* Cs5F4Cl in C2/m: hybrid DFT (HSE06) unit-cell volume (Z = 2) 619.7 Å³
* lanthanum oxyselenide (La2O2Se) in I4/mmm, tetragonal: MS1 volume of the conventional unit cell 207.3 Å³, number of atoms in the cell 10, volume per atom 20.73 Å³